Simulation summary

crystal  space group  case  functional  remark  result
CuSO3  C2/m  -  r2SCAN+rVV10  -  C$_{11}$ 32.8 GPa; C$_{12}$ 42.9 GPa; C$_{13}$ 17.1 GPa; C$_{22}$ 128 GPa; C$_{23}$ 20.0 GPa; C$_{33}$ 34.1 GPa
magnesium bromide (MgBr$_6$)  P-1, triclinic  -  r2SCAN+rVV10  -  volume per atom 29.6 A^3/atom
CsC2N5  C2/c  -  DFT-r2SCAN  -  E$_g$ (r2SCAN, no SOC) 4.69 eV
intermetallic Mg$_6$Rh$_5$Ag  Cmmm, orthorhombic  -  DFT-r2SCAN  -  number of 4d electrons per rhodium atom in filled states 8.9; band center ε_4d − E$_F$ of occupied Rh states -1.71 eV; number of 4d electrons per silver atom in filled states 9.9; band center ε_4d − E$_F$ of occupied Ag states -5.34 eV
strontium zinc phosphide (Sr$_2$ZnP$_2$)  Cmc2$_1$, orthorhombic  -  r2SCAN+rVV10  -  G-modulus 29 GPa; modulus of elasticity in tension 74 GPa
Sn$_5$Sb$_4$Se  I4/mmm, tetragonal  -  r2SCAN+rVV10  metallic, and in good metals electrons carry most of the heat  ratio of bulk to shear moduli (K/G) 2.03; longitudinal wave velocity 3.81 km s⁻¹; S-wave velocity V$_S$ 2.07 km s⁻¹; mean sound speed 2.31 km s⁻¹; Debye temperature 227 K; minimum lattice thermal conductivity κ$_{min}$ 0.48 W/m-K
ThNBr  P4/nmm, tetragonal  C incorporated on the N sublattice  r2SCAN+rVV10 with HSE06 band edges  further charges may be stable  zero-phonon transition energy for electron capture by the q = 0 defect 2.25 eV; structural relaxation energy after a defect of charge 0 captures an electron 0.54 eV; average phonon energy ⟨ħω⟩ for electron trapping at a defect of charge 0 46 meV; lower-bound estimate of the Huang–Rhys parameter S for electron trapping in charge state 0 11.8; classical electron capture barrier ΔE$_b$ (initial charge 0) 1.35 eV; vertical emission energy for radiative electron capture by the 0 state 1.71 eV
manganese vanadium fluoride (MnVF$_4$)  P2$_1$/c, monoclinic  at 300 K  r2SCAN+U  -  lattice contribution to the thermal conductivity 7.4 W/m-K; isotope-pure lattice thermal conductivity (LTC) 7.4 W/m-K; phonon thermal conductivity for a grain size of 100 nm 5.7 W/m-K; lattice contribution to the thermal diffusivity 2.7 mm²/s; isochoric heat capacity per unit volume 2.77 MJ/(m³ K); anharmonic phonon linewidth as a percentage of phonon frequency (weighted by heat capacity) 2.3
C$_6$H$_4$BrNO$_3$  P2$_1$/c, monoclinic  -  DFT-HSE06  -  calculated min. direct gap 2.26 eV; calculated SOC-corrected band gap 2.26 eV
intermetallic Ca$_2$AgIn$_7$  P-4m2, tetragonal  -  DFT-r2SCAN  -  Bader volume averaged over Ca sites 17.3 Å3; Bader volume averaged over Ag sites 25.5 Å3; Bader volume averaged over In sites 29.6 Å3
MgCdAt4  I-4  1 + 1 superlattice  DFT-r2SCAN  -  ΔE$_f$ -1.03 eV per atom
Rb2YPuTe4  P2/m  -  DFT-HSE06  -  calculated band gap 1.96 eV
CsYTeSe  R3m  -  GW (G0W0 from PBEsol)  -  calculated E$_g$^dir 2.877 eV
barium yttrium oxide (BaY$_2$O$_4$)  Pnma, orthorhombic  at 600 K  DFT-r2SCAN  -  force from third-order IFCs as % of that from second-order IFCs at classical thermal displacements 21; percent of heat-carrying phonon scattering due to four-phonon processes 9; percentage of lattice thermal conductivity from wave-like tunnelling 19
In4GaAs5  I-4m2  (100) surface, 8.5 Å film  DFT-PBEsol  -  surface ionisation energy 4.89 eV
titanium zinc germanide (Ti$_2$Zn$_5$Ge)  Pbam, orthorhombic  -  DFT-r2SCAN  -  real part of the dielectric function at 633 nm 6.0; imaginary part of the dielectric function at 633 nm 19